{"formula": "ordered In0.5Al0.5N", "sg": "P3m1", "xc": "PBEsol", "frequency of the lowest Γ-point optical mode (negative values denote imaginary frequencies) [cm-1]": 142.6, "average linear thermal expansion coefficient at 300 K [×10⁻⁶ K⁻¹]": 3.668, "linear thermal expansivity normal to the c-axis at 300 K [×10⁻⁶ K⁻¹]": 4.333, "c-axis coefficient of thermal expansion (CTE) at 300 K [×10⁻⁶ K⁻¹]": 2.337, "macroscopic Grüneisen parameter at 300 K": 0.774, "molar heat capacity at constant pressure and 300 K [J/(mol K)]": 35.72}
{"formula": "Li5O5Ta", "sg": "I-4", "xc": "PBEsol, quasi-harmonic to first order, at constant pressure, with the electrons' part, if any", "constant-pressure heat capacity at 300 K calculated with PBEsol [J/(mol K)]": 214}
{"formula": "2H-silver gallium oxide (AgGaO2)", "xc": "PBEsol", "standard entropy at 298.15 K [J/(mol K)]": 90.12}
{"formula": "rock-salt strontia (SrO)", "case": "at 12 gigapascals", "xc": "PBE", "average linear thermal expansion coefficient at 300 K [×10⁻⁶ K⁻¹]": 7.329, "macroscopic Grüneisen parameter at 300 K": 1.293, "molar heat capacity at constant pressure and 300 K [J/(mol K)]": 44.08, "standard entropy at 298.15 K [J/(mol K)]": 49.64, "experiment": "SrO (Fm-3m) at ambient pressure: heat capacity 45 J/(mol K) (298 K); SrO (NaCl structure, Fm-3m) at ambient pressure: Grüneisen parameter 1.68 (from thermal data); SrO (cubic, Fm-3m) at ambient pressure: linear thermal expansion coefficient 13.95 10⁻⁶/K (298 to 1473 K), standard entropy 55.5 J/(mol K) (298 K)"}
{"formula": "Zr3C2", "sg": "R-3c", "xc": "PBEsol, quasi-harmonic to first order, at constant pressure, with the electrons' part, if any", "constant-pressure heat capacity at 300 K calculated with PBEsol [J/(mol K)]": 104.0}
{"formula": "Cs4(N3)3Br", "sg": "Im-3", "xc": "a learned potential, harmonic, at constant volume, on a structure that the potential relaxed and DFT didn't", "constant-volume heat capacity C_V at 298 K (MLIP, harmonic approximation) [J/(mol K)]": 269}
{"formula": "RbNaCdTe2", "sg": "I-4m2", "xc": "PBEsol, quasi-harmonic to first order, at constant pressure, with the electrons' part, if any", "constant-pressure heat capacity at 300 K calculated with PBEsol [J/(mol K)]": 127.0}
{"formula": "RbSe2Tl", "sg": "I4/mcm", "case": "element: Rb", "xc": "r²SCAN+rVV10, harmonic, at constant volume", "isochoric heat capacity at 298 K from r2SCAN harmonic lattice dynamics [J/(mol K)]": 97.2}